{"formula": "CoCr2Te4", "sg": "C2/m", "xc": "DFT-PBEsol", "total spin moment [μB/formula unit]": 7.09}
{"formula": "tetragonal ErAgTe2", "sg": "P-421m, no. 113", "xc": "N12-SX", "remark": "other calculations of this phase find no net moment", "total spin moment [μB/formula unit]": 3.0}
{"formula": "HfNb2MoO6", "sg": "R3", "xc": "DFT-PBEsol", "remark": "doubtful: two programs disagree under PBEsol; another spin order may be lower", "total spin moment [μB/formula unit]": 1.95}
{"formula": "CaMg2N2", "sg": "P-3m1", "xc": "DFT-HSE06", "total spin moment [μB/formula unit]": 0.00}
{"formula": "Cu3AsTe4", "sg": "Cm", "xc": "r2SCAN+rVV10", "total spin moment [μB/formula unit]": 0.00}
{"formula": "LaFeO3", "sg": "R-3c", "xc": "DFT-PBEsol", "total spin moment [μB/formula unit]": 2.85}
{"formula": "CuAlF6", "sg": "R-3", "xc": "DFT-r2SCAN", "total spin moment [μB/formula unit]": 2.0}
{"formula": "rhombohedral GeSb2Te4", "sg": "R3m, no. 160", "xc": "r2SCAN+D4", "total spin moment [μB/formula unit]": 0.00}
{"formula": "Ca3Ga2Si3O12 garnet", "xc": "DFT-r2SCAN", "total spin moment [μB/formula unit]": 0.00}
{"formula": "monoclinic CuI3", "sg": "P2/c, no. 13", "xc": "r2SCAN+rVV10", "total spin moment [μB/formula unit]": 0.00}
{"formula": "tetragonal CuAg", "sg": "P4/nmm, no. 129", "xc": "DFT-r2SCAN", "total spin moment [μB/formula unit]": 0.00}
{"formula": "hexagonal Hf3Ti7Ga3Sb3", "sg": "P-62m, no. 189", "xc": "DFT-r2SCAN", "total spin moment [μB/formula unit]": 0.00}
{"formula": "orthorhombic ZrTi2N4", "sg": "Pnma, no. 62", "xc": "DFT-r2SCAN", "total spin moment [μB/formula unit]": 0.00}
{"formula": "FeRh2Ge", "sg": "Fm-3m", "xc": "DFT (LDA)", "remark": "another spin order may be lower", "total spin moment [μB/formula unit]": 3.37}
{"formula": "monoclinic MnV2S6", "sg": "C2/m, no. 12", "xc": "r2SCAN+D3(BJ)", "total spin moment [μB/formula unit]": 5.02}
{"formula": "pyrochlore Gd2Mo2O7", "xc": "SCAN", "total spin moment [μB/formula unit]": 18.00}
{"formula": "Zr2TiTe3", "sg": "P63/mmc", "xc": "DFT-r2SCAN", "total spin moment [μB/formula unit]": 0.00}
{"formula": "YFeO3", "sg": "Pm-3m", "xc": "DFT-r2SCAN", "remark": "another spin order may be lower", "total spin moment [μB/formula unit]": 3.70}
{"formula": "rhombohedral MgFeO2", "sg": "R-3m, no. 166", "xc": "WC", "remark": "another spin order may be lower", "total spin moment [μB/formula unit]": 4.0}
{"formula": "WSi3", "sg": "Fddd", "xc": "DFT-r2SCAN", "total spin moment [μB/formula unit]": 0.00}
{"formula": "trigonal Li5Cu9S9", "sg": "P3m1, no. 156", "xc": "DFT-r2SCAN", "total spin moment [μB/formula unit]": 0.00}
{"formula": "trigonal Sr3YFe2O9", "sg": "P-3m1, no. 164", "xc": "r2SCAN+U", "total spin moment [μB/formula unit]": 7.00}
{"formula": "tetragonal CaIrSi3", "sg": "I4mm, no. 107", "xc": "DFT-r2SCAN", "total spin moment [μB/formula unit]": 0.00}
{"formula": "Y3TcO7", "sg": "C2221", "xc": "DFT-r2SCAN", "total spin moment [μB/formula unit]": 0.00}
{"formula": "L10 PtCo", "sg": "P4/mmm", "xc": "SCAN", "remark": "not the ground state", "total spin moment [μB/formula unit]": 0.00}
{"formula": "tetragonal UIrPtAlSi", "sg": "P4/nmm, no. 129", "xc": "DFT-r2SCAN", "total spin moment [μB/formula unit]": 0.00}
{"formula": "orthorhombic KB5C", "sg": "Ima2, no. 46", "xc": "DFT-PBE", "total spin moment [μB/formula unit]": 0.00}
{"formula": "monoclinic Ga2AlAs3", "sg": "C2, no. 5", "xc": "HSEsol", "total spin moment [μB/formula unit]": 0.00}
{"formula": "triclinic SrMg4Fe3P16O48", "sg": "P-1, no. 2", "xc": "r2SCAN+U", "remark": "the magnetic order is undecided", "total spin moment [μB/formula unit]": 4.00}
{"formula": "hexagonal Hf4AsN4Br2", "sg": "P63/mmc, no. 194", "xc": "r2SCAN+D4", "total spin moment [μB/formula unit]": 0.00}
{"formula": "orthorhombic GdTiVN4", "sg": "Amm2, no. 38", "xc": "DFT-r2SCAN", "total spin moment [μB/formula unit]": 6.95}
{"formula": "Cs2RbPa3S8", "sg": "P1", "xc": "r2SCAN+rVV10", "total spin moment [μB/formula unit]": 2.00}